formula  symmetry  system  method  remark  result
Mn3CrSe6  R-3  -  r²SCAN  -  G-modulus 26 GPa; Young's modulus of elasticity 67 GPa
Ra4SnBi  P4/mmm  -  r²SCAN  -  ΔEf -0.72 eV per atom
Sc6Ru5Rh  Immm  -  r²SCAN  -  mean atoms-in-molecules (AIM) charge on Sc 1.49 e; mean atoms-in-molecules (AIM) charge on Ru -1.49 e; mean atoms-in-molecules (AIM) charge on Rh -1.51 e
glassy Ge39Te61  -  -  r²SCAN+rVV10  a learned potential made the glass; this method failed its lab check; its conductivities tend to be low  Allen-Feldman thermal conductivity at 100 K 0.146 W/(m K); Allen-Feldman thermal conductivity at 150 K 0.151 W/(m K); Allen-Feldman thermal conductivity at 200 K 0.153 W/(m K); Allen-Feldman thermal conductivity at 250 K 0.154 W/(m K); Allen-Feldman thermal conductivity at 400 K 0.156 W/(m K); Allen-Feldman thermal conductivity at 500 K 0.156 W/(m K)
Gd3Ir2Te  Pmn2_1  -  r²SCAN+rVV10  -  cell volume per atom 24.3 Å^3/atom
CoNi2Ga4  I4/mmm  -  r²SCAN  -  mean interband ε″ (800–2500 nm) 15
Zr6CBr12  R-3  -  HSE06  -  theoretical direct band gap 0.90 eV; bandgap calculated with spin–orbit coupling (SOC) 0.83 eV
TaCu6Ni2  C2/m  -  MACE-MPA-0 (machine-learned potential)  -  lowest zone-center optical phonon frequency (negative if imaginary) 79.87 1/cm
Cd5Te4S  R3m  -  r²SCAN+rVV10 shifted to the HSE06 gap  -  theoretical absorption onset energy minus bandgap 0.08 eV; lowest photon energy with direct absorption coefficient α_dir ≥ 10 μm⁻¹ 2.96 eV; optical absorption coefficient for vertical transitions at a wavelength of 589 nm 3.4 per μm; maximum theoretical PV efficiency for a 0.5-micrometer-thick absorber (direct absorption only) 29.0 %
FeGeS  P2_1/c  -  r²SCAN  -  effective mass of holes in the b direction 2.1 m_e; valence-band hole effective mass at an angle of 10° to the reciprocal axis c* 2.6 m_e; hole band mass in a direction inclined at 10° to [100] 6.2 m_e
TaNb6Pd  I4/mmm  -  r²SCAN  -  Ta 5d PDOS at EF (states/eV/Ta atom) 0.87; Nb 4d PDOS at EF (states/eV/Nb atom) 0.66; Pd 4d PDOS at EF (states/eV/Pd atom) 0.26
La2Ti2O5S2  I4/mmm  valence-band holes  HSE06+SOC  -  Seebeck coefficient S at T = 900 K and doping concentration 1e+18 cm⁻³ 663 uV/K; Seebeck coefficient S at T = 900 K and doping concentration 1e+19 cm⁻³ 466 uV/K; Seebeck coefficient S at T = 900 K and doping concentration 1e+20 cm⁻³ 277 uV/K; Seebeck coefficient S at T = 900 K and doping concentration 1e+21 cm⁻³ 145 uV/K
TaMo3Se7Te  Cm  neutral Se vacancy (site 3 of 7), 24-atom cell  HSE06  -  density of states within about 0.4 eV of the Fermi energy 0.154 states/eV per atom
Ga4Ge3O12  P2/m  -  HSE06  -  theoretical direct band gap 3.95 eV; bandgap calculated with spin–orbit coupling (SOC) 3.95 eV; theoretical density 5.86 g cm⁻³; formation energy ΔEcp relative to the most competing phases 12 meV per atom
K4La3NpSe8  R-3m  -  r²SCAN+rVV10  -  absolute value of the spin moment μS at the Np site (SOC included) 3.60 Bohr magnetons; total spin magnetic moment with spin-orbit coupling 3.87 μB per formula unit
HfO2  P21/c  H migration by the interstitial mechanism, monoclinic, charge +1  HSE06  -  2D migration barrier in the (1 0 0) plane 0.53 eV
skippenite (Bi2TeSe2)  R-3m  at 300 K  r²SCAN+rVV10  -  cutoff frequency for 50% of the phonon heat transport 28 1/cm; cutoff frequency for 90% of the phonon heat transport 86 1/cm
La3MnWO6S3  P6_3/m  -  r²SCAN  -  nearest-neighbour W–O distance 1.93 Å; nearest-neighbour Mn–S distance 2.41 Å; nearest-neighbour La–O distance 2.44 Å
KSi2N3  Cmc2_1  -  r²SCAN  -  me* 0.67 m_e
CdMgO2  P4/mmm  -  HSE06  without LO-TO splitting  highest-frequency Γ mode without LO–TO splitting 509 1/cm
glassy Ge36As16Te31Se17  -  -  r²SCAN+rVV10  a learned potential made the glass  harmonic lattice specific heat CV at 500 K 0.269 J/g·K; harmonic lattice specific heat CV at 600 K 0.271 J/g·K
LiTlHg2Br6  C2/c  -  r²SCAN+rVV10  -  normalized first moment of the occupied Br 4p projected density of states about the VBM -1.89 eV
AgZnPS4  Pna2_1  -  r²SCAN  -  E(VB) − E(VB−1) 0.19 eV
Na2Au3Si2  C2/m  -  r²SCAN  -  mean atoms-in-molecules (AIM) charge on Na 0.83 e; mean atoms-in-molecules (AIM) charge on Au -0.82 e; mean atoms-in-molecules (AIM) charge on Si 0.40 e
Sr3Ni2O6  R-3c  -  r²SCAN+U  without LO-TO splitting  highest-frequency Γ mode without LO–TO splitting 599 1/cm
Ca3Pt  Cmcm  -  r²SCAN+rVV10  -  5d-projected electron count per Pt site in the occupied bands 9.5; platinum 5d band centre (filled states only, Fermi level at zero) -3.15 eV
Na2O  P42/mnm  -  GGA-PBEsol  without LO-TO splitting  highest-frequency Γ mode without LO–TO splitting 348 1/cm
BaTiO3  P2_1/m  -  r²SCAN  -  avg. on-site spring constant k of Ba 99 N/m; avg. on-site spring constant k of Ti 507 N/m; avg. on-site spring constant k of O 198 N/m
MgWO3(TeO3)  R3  -  r²SCAN+rVV10  -  E(VB) − E(VB−1) 0.61 eV
Cs2TmNpSe4  P2/m  -  r²SCAN+rVV10  -  DOS effective mass md* of the conduction band 0.57 m_e; effective density of states in the conduction band at 300 K 1.1e+19 cm^-3; splitting between the lowest CB and the next like-spin CB 0.00 eV; energy of the opposite-spin conduction band minimum above the CBM 0.21 eV; effective hole mass 0.85 m_e; effective hole mass for density of states calculations 1.5 m_e
A-La2O3  -  Y–Zr defect pair (YLa–ZrLa)  HSE06  -  total magnetisation (charge state +1) 0 Bohr magnetons; total magnetisation (charge state -1) 0 Bohr magnetons
Tl3CuNb2Se12  P2_1/c  -  BEEF-vdW  -  lattice parameter a 9.919 Å; b lattice parameter 13.985 Å; lattice parameter c 17.543 Å; crystallographic angle β 118.59 degrees